Simulation summary

crystal  symmetry  method  remark  result
ordered Zr₀.₅Ti₀.₅GeSi  C2  MACE-MPA-0 (machine-learned potential)  -  conventional cell volume 193.6 Å³; number of atoms in the cell 12; volume per atom 16.13 Å³
Si2GeAl  Cm  LAK  -  volume of the unit cell (Z = 2) 137.5 Å³; volume per atom 17.18 Å³
SnGe₃RuP₄  P1  PBEsol  -  cell volume V (9 atoms) 168.9 Å³; volume per atom 18.77 Å³
LuMnSn2  Pbam  r²SCAN  -  unit-cell volume 1057 Å³; number of atoms in the cell 48; volume per atom 22.02 Å³
CoNiAl₁₂  P1̄  r²SCAN  -  unit cell volume 210.4 Å³; number of formula units Z 1; volume per atom 15.03 Å³
NaLiS₂  P6̄m2  MACE-MPA-0+D3(BJ) (machine-learned potential)  -  volume of the unit cell 294.7 Å³; number of formula units Z 4; volume per atom 18.42 Å³
Pb4SiGe3  R3m  SevenNet-l3i5 (machine-learned potential)  doubtful: it relaxed to a cell whose proportions differ from the given one's by over 8%  unit cell volume (hexagonal axes, 24 atoms) 763.8 Å³
AgAl₅  C2/m  MACE-MPA-0 (machine-learned potential)  -  conventional cell volume (12 atoms) 199.2 Å³
NiPtSn8  C222  PBEsol  -  unit cell volume (20 atoms) 456.8 Å³
sodium zinc orthosilicate  Pc  HSE06  -  volume of the unit cell 201.8 Å³; number of atoms in the cell 16
TiRhBi  F-43m  TPSSh  -  cell volume V 240.3 Å³; number of atoms in the cell 12
gadolinium hexaboride  Pm3̄m  revPBE  -  volume of the unit cell (7 atoms) 70.70 Å³
GdScTa₂B₆  Pmn2₁  r²SCAN  -  unit cell volume 228.2 Å³; number of atoms in the cell 20; volume per atom 11.41 Å³
Ti₅Te₄  I4/m  PBEsol  -  conventional cell volume (Z = 2) 371.5 Å³
NbV₁₄W  Cmmm  r²SCAN  -  unit cell volume (Z = 2) 446.4 Å³
Ga₄AlAs₄Sb  Imm2  PET-OMat-S (machine-learned potential)  -  volume of the conventional unit cell 498.9 Å³; number of formula units Z 2
Y2Sb  I4/mmm  SevenNet-0 (machine-learned potential)  -  unit cell volume 341.3 Å³; number of formula units Z 4; volume per atom 28.44 Å³
cubic gallium nitride  -  MACE-MPA-0 (machine-learned potential)  -  unit cell volume (8 atoms) 93.44 Å³; volume per atom 11.68 Å³
ZrSi₃C₂Ge₂  R3m  PBE  -  volume of the conventional unit cell (hexagonal axes, 24 atoms) 368.3 Å³
ordered Zn₀.₅Cd₁.₅TaPd₉  I4mm  PBEsol  -  unit-cell volume 725.6 Å³; number of atoms in the cell 48; volume per atom 15.12 Å³
K₂MgSnTe₄  I4̄2m  LDA  -  conventional cell volume 503.1 Å³; number of formula units Z 2; volume per atom 31.45 Å³
Ba₃PtPd₈  R3̄m  PET-OMat-S (machine-learned potential)  -  volume of the conventional unit cell (hexagonal axes) 758.5 Å³; number of formula units Z 3
double perovskite tricalcium tungstate  -  PET-OMat-S (machine-learned potential)  -  unit cell volume 267.0 Å³; number of atoms in the cell 20
GaCl  Cmcm  r²SCAN+D3(BJ)  doubtful: it relaxed to a cell whose proportions differ from the given one's by over 8%  conventional cell volume 202.2 Å³; number of formula units Z 4